Compound  Symmetry  Case  Method  Result
InGa2P2Sb  Imm2  -1.5% uniaxial strain along [010]  HSE  wavenumber of the lowest-lying optical phonon at the Brillouin zone centre (negative if imaginary) 53.05 1/cm
CaSn2Te3  P-3m1  -  GGA-PBEsol  wavenumber of the lowest-lying optical phonon at the Brillouin zone centre (negative if imaginary) 54.10 1/cm
Nb4AlSiN2  P-6m2  -  GGA-PBEsol  wavenumber of the lowest-lying optical phonon at the Brillouin zone centre (negative if imaginary) 85.78 1/cm; phonon-induced electrical resistivity parallel to the basal plane at 300 K 42.68 μΩ-cm; c-axis electron-phonon resistivity at 300 K 243.8 μΩ-cm; electron-phonon coupling constant λ 0.511; electronic mean free path ℓ at 300 K 3.814 nm
Ga5Al2P3Sb4  R3m  at 6 GPa  GGA-PBEsol  wavenumber of the lowest-lying optical phonon at the Brillouin zone centre (negative if imaginary) 25.74 1/cm
At₂KLiSe₆  R3  -  HSE  wavenumber of the lowest-lying optical phonon at the Brillouin zone centre (negative if imaginary) -53.33 1/cm
AlSbSe₃  C2/m  using the AlAsSe₃ cell parameters  MACE-MPA-0+D3(BJ) (machine-learned potential)  wavenumber of the lowest-lying optical phonon at the Brillouin zone centre (negative if imaginary) 37.36 1/cm
Cd4Zn2Se2Te3S  P1  -  HSE  wavenumber of the lowest-lying optical phonon at the Brillouin zone centre (negative if imaginary) 37.43 1/cm
CdK₂Pb  Cmcm  -  GGA-PBEsol  wavenumber of the lowest-lying optical phonon at the Brillouin zone centre (negative if imaginary) 39.01 1/cm
Ti2NbCu3  P-6m2  -  GGA-PBEsol  wavenumber of the lowest-lying optical phonon at the Brillouin zone centre (negative if imaginary) 52.65 1/cm
YTa3Al8  R3m  -  GGA-PBEsol  wavenumber of the lowest-lying optical phonon at the Brillouin zone centre (negative if imaginary) 92.56 1/cm; phonon-induced electrical resistivity parallel to the basal plane at 300 K 54.55 μΩ-cm; c-axis electron-phonon resistivity at 300 K 60.75 μΩ-cm; electron-phonon coupling constant λ 0.590; electronic mean free path ℓ at 300 K 4.645 nm
GeLa₂Pd₃  R3̄m  -  GGA-PBEsol  wavenumber of the lowest-lying optical phonon at the Brillouin zone centre (negative if imaginary) 84.34 1/cm
S₃Se₂TeZn₆  P4̄m2  -  Stillinger-Weber (force field)  wavenumber of the lowest-lying optical phonon at the Brillouin zone centre (negative if imaginary) 55.40 1/cm
Ca4Au2SbP  P2/m  on the lattice of Ca4Au2AsP  GGA-PBEsol  wavenumber of the lowest-lying optical phonon at the Brillouin zone centre (negative if imaginary) -65.09 1/cm
Ti2Pd2GeSi  R3m  -1.2% biaxial strain in the (0001) plane  GGA-PBEsol  wavenumber of the lowest-lying optical phonon at the Brillouin zone centre (negative if imaginary) 67.74 1/cm
Pt2CuIn  Cmmm  -  PET-MAD-S 1.6 (machine-learned potential)  wavenumber of the lowest-lying optical phonon at the Brillouin zone centre (negative if imaginary) 26.18 1/cm
AsGa₅P₄  Imm2  -  GFN1-xTB (tight binding)  wavenumber of the lowest-lying optical phonon at the Brillouin zone centre (negative if imaginary) 63.70 1/cm
MgP₂Rb₄  R3̄m  using the Rb₄CdP₂ cell parameters  GGA-PBEsol  wavenumber of the lowest-lying optical phonon at the Brillouin zone centre (negative if imaginary) 37.87 1/cm
Li3Lu2ScPt3Ge3  Imm2  -  PET-OMAD-S (machine-learned potential)  wavenumber of the lowest-lying optical phonon at the Brillouin zone centre (negative if imaginary) 42.38 1/cm
NiSiTa  F4̄3m  +2% biaxial strain parallel to (001), zero out-of-plane strain  GGA-PBEsol  wavenumber of the lowest-lying optical phonon at the Brillouin zone centre (negative if imaginary) 217.6 1/cm; phonon-induced electrical resistivity parallel to the basal plane at 300 K 65.86 μΩ-cm; c-axis electron-phonon resistivity at 300 K 63.39 μΩ-cm; electron-phonon coupling constant λ 1.024; electronic mean free path ℓ at 300 K 1.627 nm
Cl₂Se₂Ti  P1̄  using the ZrSe₂Cl₂ cell parameters  PET-OMAD-S+D3(BJ) (machine-learned potential)  wavenumber of the lowest-lying optical phonon at the Brillouin zone centre (negative if imaginary) 59.77 1/cm
N₄Ti₅  I4/m  -  MACE-MPA-0 (machine-learned potential)  wavenumber of the lowest-lying optical phonon at the Brillouin zone centre (negative if imaginary) 186.2 1/cm
BeHgGeS4  I-4  -  r²SCAN  wavenumber of the lowest-lying optical phonon at the Brillouin zone centre (negative if imaginary) 57.62 1/cm
C₄GeHf₂Si₃  R3m  at a pressure of 6 GPa  r²SCAN  wavenumber of the lowest-lying optical phonon at the Brillouin zone centre (negative if imaginary) 38.89 1/cm
AlGa₃N₃Sb  Amm2  -  MACE-MPA-0 (machine-learned potential)  wavenumber of the lowest-lying optical phonon at the Brillouin zone centre (negative if imaginary) 67.15 1/cm